{"compound": "La5B2N6", "space_group": "C2/m, No. 12", "method": "r²SCAN, for its lowest face", "surface energy [J/m^2]": 0.98, "work function [eV]": 1.64}
{"compound": "ZrTe3", "space_group": "P21/m, No. 11", "method": "r²SCAN+rVV10, for its lowest face", "surface energy [J/m^2]": 0.20, "work function [eV]": 5.00}